When Li₂Zn₂InGaP₄ (No. 115) is calculated with DFT (r2SCAN), the free path beyond which half of the heat is carried at 300 K by the Boltzmann equation in r2SCAN is 177.9 nm and the share of the heat-carrying phonons' scattering that is by four-phonon collisions at 300 K by the Boltzmann equation in r2SCAN is 7.3 %.

We ran DFT (r2SCAN) on La₆Ge₃N₂ (No. 139) and found that its free path beyond which half of the heat is carried at 300 K by the Boltzmann equation in r2SCAN is 4.4 nm and its share of the heat-carrying phonons' scattering that is by four-phonon collisions at 300 K by the Boltzmann equation in r2SCAN is 15.4 %.

We ran r²SCAN+rVV10 on stannite Cu₂HgGeTe₄ and found that its free path beyond which half of the heat is carried at 300 K by the Boltzmann equation in r2SCAN is 80.8 nm and its share of the heat-carrying phonons' scattering that is by four-phonon collisions at 300 K by the Boltzmann equation in r2SCAN is 22.9 %.